{"compound": "La6GeAs3S2", "space_group": "C2/m", "method": "r2SCAN+rVV10", "Im ε_inter at ħω = 3 eV": 7.3, "Im ε_inter at ħω = 5 eV": 7.3}
{"compound": "WRu2P", "space_group": "P4/mmm", "method": "r²SCAN", "Im ε_inter at ħω = 0.5 eV": 24, "Im ε_inter at ħω = 0.75 eV": 23, "Im ε_inter at ħω = 1 eV": 21, "Im ε_inter at ħω = 1.25 eV": 23, "Im ε_inter at ħω = 1.5 eV": 32, "Im ε_inter at ħω = 2 eV": 37}
{"compound": "Ti2InN MAX phase", "method": "r²SCAN", "Im ε_inter at ħω = 0.5 eV": 45, "Im ε_inter at ħω = 0.75 eV": 31, "Im ε_inter at ħω = 1 eV": 27, "Im ε_inter at ħω = 1.25 eV": 23, "Im ε_inter at ħω = 1.5 eV": 25, "Im ε_inter at ħω = 2 eV": 21}
{"compound": "Mg6Ga2N", "space_group": "Fm-3m", "method": "r²SCAN", "Im ε_inter at ħω = 0.5 eV": 122, "Im ε_inter at ħω = 0.75 eV": 50, "Im ε_inter at ħω = 1 eV": 21, "Im ε_inter at ħω = 1.25 eV": 9.7, "Im ε_inter at ħω = 1.5 eV": 8.3, "Im ε_inter at ħω = 2 eV": 13}
{"compound": "CrIr5", "space_group": "Cmmm", "method": "r²SCAN", "Im ε_inter at ħω = 3 eV": 24, "Im ε_inter at ħω = 5 eV": 7.3}
{"compound": "Ir3Ge4", "space_group": "C2/m", "method": "r²SCAN", "Im ε_inter at ħω = 3 eV": 12, "Im ε_inter at ħω = 5 eV": 12}
{"compound": "YNiCuGa2", "space_group": "I-4m2", "method": "r²SCAN", "Im ε_inter at ħω = 3 eV": 7.2, "Im ε_inter at ħω = 5 eV": 10}
{"compound": "Mg6AuGa", "space_group": "I4/mmm", "method": "r²SCAN", "Im ε_inter at ħω = 3 eV": 5.6, "Im ε_inter at ħω = 5 eV": 1.5}
{"compound": "Sr2Zn4GaSi3", "space_group": "P-4m2", "method": "r²SCAN", "Im ε_inter at ħω = 0.5 eV": 32, "Im ε_inter at ħω = 0.75 eV": 18, "Im ε_inter at ħω = 1 eV": 14, "Im ε_inter at ħω = 1.25 eV": 12, "Im ε_inter at ħω = 1.5 eV": 11, "Im ε_inter at ħω = 2 eV": 17}
{"compound": "La2Pt", "space_group": "Pnma", "method": "r²SCAN", "Im ε_inter at ħω = 3 eV": 6.8, "Im ε_inter at ħω = 5 eV": 9.3}
{"compound": "SrCu3Pd4O12", "space_group": "Im-3", "method": "r2SCAN+U", "Im ε_inter at ħω = 0.5 eV": 1.1, "Im ε_inter at ħω = 0.75 eV": 4.6, "Im ε_inter at ħω = 1 eV": 8.1, "Im ε_inter at ħω = 1.25 eV": 14, "Im ε_inter at ħω = 1.5 eV": 12, "Im ε_inter at ħω = 2 eV": 12}
{"compound": "LaPdBi2", "space_group": "P4/nmm", "method": "r2SCAN+rVV10", "Im ε_inter at ħω = 0.5 eV": 101, "Im ε_inter at ħω = 0.75 eV": 53, "Im ε_inter at ħω = 1 eV": 24, "Im ε_inter at ħω = 1.25 eV": 13, "Im ε_inter at ħω = 1.5 eV": 10, "Im ε_inter at ħω = 2 eV": 13}